DFT results

DFT (r2SCAN) predicts that Zr2Fe3Sn (P6_3/mmc, hexagonal) has a magnetisation of 0.56 T and a spin polarisation at Fermi level of 4 %. r2SCAN+rVV10 gives CsOsP (P4/nmm, tetragonal) a magnetisation of 0.020 T and a spin polarisation at Fermi level of 5 %. DFT (r2SCAN) gives ScNb2Ru3 (P4/mmm, tetragonal) a magnetisation of 0.029 T and a spin polarisation at Fermi level of 32 %. DFT (r2SCAN) predicts that V2Mn3Al (P4/mmm) has a magnetisation of 0.61 T and a spin polarisation at Fermi level of 29 %. r2SCAN+rVV10 predicts that MnNpSe4 (P2/m, monoclinic) has a magnetisation of 0.46 T. r2SCAN+U gives CsIn2PuI6 (P1, triclinic) a magnetisation of 0.12 T. DFT (r2SCAN) gives Ni12Pt3Al (P4/mmm, tetragonal) a magnetisation of 0.57 T and a spin polarisation at Fermi level of -68 %. r2SCAN+U gives Sr2MnRhO6 (I4/m) a magnetisation of 0.43 T and a spin polarisation at Fermi level of -68 %. r2SCAN+U+rVV10 gives Cs2MnPdBr6 (Fm-3m, cubic) a magnetisation of 0.12 T. DFT (r2SCAN) gives Mn3C (Pnma) a magnetisation of 0.73 T and a spin polarisation at Fermi level of -18 %. r2SCAN+rVV10 gives CrZrS2Br2 (Pmm2, orthorhombic) a magnetisation of 0.25 T and a spin polarisation at Fermi level of -65 %. r2SCAN+U predicts that CsCeI4 (C2/c, monoclinic) has a magnetisation of 0.040 T. DFT (r2SCAN) gives Sr2YbSbO6 (P2_1/c, monoclinic) a magnetisation of 0.084 T. r2SCAN+U predicts that GaCrGeO6 (P42nm) has a magnetisation of 0.14 T and a spin polarisation at Fermi level of 100 %. DFT (r2SCAN) predicts that Ba2B12H12 (Fm-3, cubic) has a magnetisation of 0.072 T and a spin polarisation at Fermi level of 68 %. DFT (r2SCAN) predicts that Hf6CoZn2 (P-62m) has a magnetisation of 0.056 T and a spin polarisation at Fermi level of 19 %. r2SCAN+U predicts that LiTlPuCl6 (P-31c, trigonal) has a magnetisation of 0.17 T. DFT (r2SCAN) predicts that Mg2MnAu8 (C2/m) has a magnetisation of 0.28 T and a spin polarisation at Fermi level of 2 %. DFT (r2SCAN) gives Ca3Al (Cmcm) a magnetisation of 0.018 T and a spin polarisation at Fermi level of -36 %. DFT (r2SCAN) gives Na2N2F (R-3m, rhombohedral) a magnetisation of 0.063 T and a spin polarisation at Fermi level of -47 %. DFT (r2SCAN) predicts that Y5Mg4Zn (P4/mmm, tetragonal) has a magnetisation of 0.022 T and a spin polarisation at Fermi level of 2 %. DFT (r2SCAN) predicts that CrMnZn (Imm2, orthorhombic) has a magnetisation of 0.076 T and a spin polarisation at Fermi level of -35 %. DFT (r2SCAN) predicts that Ag2AsO4 (Fddd, orthorhombic) has a magnetisation of 0.12 T and a spin polarisation at Fermi level of -99 %. DFT (r2SCAN) predicts that CoPdPt (Cmcm, orthorhombic) has a magnetisation of 0.79 T and a spin polarisation at Fermi level of -63 %.